Computed values

Crystal & Symmetry & Method & DFT (RPBE) adsorption energy for N* [eV] \\
\hline
(010) Sr$_7$In$_3$O$_2$ surface & Cmmm, No. 65 & RPBE & -0.40 \\
(111) MnFeGa$_2$ surface & P4/mmm, No. 123 & RPBE & 0.23 \\